First-principles data

## wurtzite CuH
HSEsol results
rigidity modulus μ of the isotropic aggregate: 40.0 GPa
isotropic Young's modulus: 108 GPa
polycrystalline Poisson's ratio ν: 0.347
C11: 169 GPa
C12: 92.5 GPa
C13: 90.3 GPa

## MgGa3 (space group Pm-3m), Pb substituting for Ga, 1 in 24
HSE results
remark: doubtful: the cells may differ in a second way, such as a distortion that only some of them made, so their differences needn't come from the stated change
DOS within ~0.4 eV of E_F: 0.333 states/eV per atom

## AuLa6Si2 (space group Immm)
r²SCAN results
ω_p: 1.43 eV
Fermi-surface rms average of v_F: 1.59 ×10⁵ m/s
product of resistivity and mean free path: 43.1 ×10⁻¹⁶ Ω m²
ω_p,min: 1.16 eV
maximum Drude plasma frequency: 1.69 eV
figure of merit ρλ along the optimal transport axis: 32.1 ×10⁻¹⁶ Ω m²

## La2Cu2Sb2N (space group I4/mmm)
GGA-PBEsol results
formation energy: -0.6 eV atom⁻¹

## Ag2IF·H2O (space group P2_1)
r2SCAN+rVV10 results
remark: without LO-TO splitting
highest Γ-point phonon frequency: 3227 cm⁻¹

## NpLi3S3 (space group R-3)
r²SCAN results
electron DOS effective mass: 9.9 m_e
CB effective density of states at 300 K: 7.8e+20 cm^-3
energy distance to the next-lowest conduction band with the same spin orientation: 0.00 eV
effective mass (holes): 7.9 m_e
density-of-states mass m_d* for holes: 6.6 m_e
N_V (300 K): 4.3e+20 cm^-3

## InAuBa2O4 (space group P4/mmm)
r²SCAN results
wavenumber of the most intense infrared band: 289 cm⁻¹
intensity of the strongest IR band: 1289 km/mol
IR intensity summed over all modes: 5106 km/mol
highest polar LO phonon frequency: 692 cm⁻¹

## MnTaHf (space group I4mm)
r²SCAN results
density of electronic states at ε_F: 0.84 per eV per atom

## chalcopyrite ZnSnSb2(100)/monoclinic TaON(11-1) heterojunction
r2SCAN+rVV10 with HSE06 band edges results
hole barrier from ZnSnSb2 into TaON: 2.81 eV
electron barrier from TaON into ZnSnSb2: 0.0995 eV

## zinc-blende GaSb (space group F-43m), biaxially strained by +2.4% in the (111) plane
optB86b-vdW results
strain energy: 10.27 meV per atom
average in-plane normal stress (+ tensile, − compressive): 2.330 GPa

## GaAlSe3 (space group Cmc21), +2.4% biaxial strain in the (010) plane
DFT-LDA results
calculated direct band gap: 1.217 eV

## rutile RuO2(100) on a trigonal Ta2C(01-11) substrate, lattice match 3
r2SCAN+rVV10 results
work of separation: 4.43 J/m^2
shortest film–substrate distance: 1.96 Å
work function of RuO2 minus that of Ta2C: 1.21 eV

## In4AuCuSc6 (space group I4/mmm), biaxially strained by +1.5% in the (001) plane
MACE-MPA-0 (machine-learned potential) results
remark: without LO-TO splitting
highest Γ-point phonon frequency: 193 cm⁻¹

## Ruddlesden-Popper Mn2Sr3O7
HSE results
electronic part of the relative permittivity (ε_el): 5.67
n: 2.38
birefringence magnitude: 0.096
optical reflectivity at photon energies below E_g: 0.167
electronic polarisability: 21.0 Å³ per formula unit

## CsCrCl3 (space group C2/c)
r2SCAN+U+rVV10 results
K_0: 19 GPa

## AcLiCs2Cl6 (space group Fm-3m)
r2SCAN+rVV10 results
effective mass of electrons: 0.89 m_e

## Ti3Fe2Ag (space group P4/mmm)
r²SCAN results
K_0: 122 GPa

## PtCa2O4 (space group Cmmm)
r2SCAN+SOC results
SOC-corrected r2SCAN band gap: 1.74 eV

## In2BaSi3O10 (space group P2_1/m), 600 K
r²SCAN results
κ_L along a in a single 100 nm grain: 1.7 W/mK
b-axis κ_ph within one 100 nm crystallite: 1.7 W/mK
lattice thermal conductivity along the c axis within a single 100 nm grain: 1.9 W/mK

## CoFeZr (121) surface (space group Imma)
r²SCAN results
γ_surf: 2.3 J/m^2

## C5H8N2O (space group P-1)
r2SCAN+rVV10 results
N 2p orbital occupancy per atom: 3.8
nitrogen 2p band centre (filled states only, valence band top at zero): -3.79 eV

## cubanite (Fe2CuS3) (space group Pnma)
r²SCAN results
Néel temperature: 1040 K
T_MF: 1440 K
T_CW: -766 K
magnon band width: 234 meV
maximum spin-wave velocity: 60 km s⁻¹

## β-Al0.75In0.5Ga0.75O3–β-Ga2O3 heterointerface grown on β-Ga2O3(010)
a dielectric-dependent hybrid+SOC results
remark: this method failed a lab check: barrier for holes
hole barrier from β-Al0.75In0.5Ga0.75O3 into β-Ga2O3: 0.054 eV

## Nd2O5C (space group Cmcm)
r²SCAN results
remark: 4f levels left out
ΔE_hull: 0.0 meV per atom
crystal density: 5.81 g/cm3
experiment: Nd2O5C (P63/mmc): density 5890 kg/m³